## CaSnSeO6 (space group P312)
SevenNet-0+D3(BJ) (machine-learned potential) results
conventional cell volume: 115.6 Å³
number of formula units Z: 1
volume per atom: 12.85 Å³

## tetragonal BaLi4GeSi2 (space group P4/mmm, #123)
BEEF-vdW results
conventional cell volume (Z = 1): 175.1 Å³

## antiperovskite Sc3InC
PET-OMAD-S (machine-learned potential) results
conventional cell volume: 91.26 Å³
number of formula units Z: 1

## Mo2CoS4 (space group C2/m)
DFT-PBE results
conventional cell volume: 213.2 Å³
number of atoms in the cell: 14

## monoclinic Pb6S2Te3Se (space group Cm, #8)
DFT (r2SCAN) results
conventional cell volume: 747.8 Å³
number of atoms in the cell: 24

## tetragonal VPdPt2 (space group P4/mmm, #123)
DFT (r2SCAN) results
conventional cell volume (4 atoms): 58.80 Å³
volume per atom: 14.70 Å³

## orthorhombic BaZn2AlGe (space group Imm2, #44)
DFT (r2SCAN) results
conventional cell volume (Z = 2): 218.2 Å³

## In4P2AsSb (space group Cm)
DFT-PBE results
conventional cell volume: 473.6 Å³
number of atoms in the cell: 16

## RePd5 (space group Cmmm)
DFT-PBEsol results
conventional cell volume: 173.4 Å³
number of atoms in the cell: 12

## orthorhombic PbSO3 (space group Pnma, #62)
SevenNet-l3i5 (machine-learned potential) results
conventional cell volume (Z = 4): 310.3 Å³

## orthorhombic V2Ni3PtSi6 (space group Fmm2, #42)
PET-OMat-S (machine-learned potential) results
conventional cell volume (Z = 4): 682.5 Å³

## monoclinic Na2Cu2F5 (space group C2/m, #12)
DFT (r2SCAN) results
conventional cell volume: 227.7 Å³
number of atoms in the cell: 18

## SbF3 (space group Imm2)
HSE06+D3 results
conventional cell volume: 130.9 Å³
number of formula units Z: 2

## HfSn2GeO8 (space group Immm)
SevenNet-0 (machine-learned potential) results
conventional cell volume: 287.1 Å³
number of atoms in the cell: 24

## cubic YOs2 (space group Fd-3m, #227)
DFT (r2SCAN) results
conventional cell volume (Z = 8): 430.0 Å³

## cubic MgInGa4S8 (space group F-43m, #216)
HSE12s results
conventional cell volume: 1111 Å³
number of formula units Z: 4